Within DFT-r2SCAN, 6H-perovskite Ir<sub>2</sub>TiBa<sub>3</sub>O<sub>9</sub> is found to have a total magnetic moment per formula unit of 2.00 μB.
Within r²SCAN+rVV10, zirconium monoarsenide (Fm-3m) is found to have a total magnetic moment per formula unit of 0.00 μB.
Mg<sub>2</sub>Eu (P6/mmm) was studied in PBEsol+SOC (remark: other calculations of this phase find no net moment), where its total magnetic moment per formula unit equals 7.17 μB.
Within r²SCAN+rVV10, Al<sub>5</sub>In<sub>4</sub>Sb<sub>9</sub> (I-4m2) is found to have a total magnetic moment per formula unit of 0.00 μB.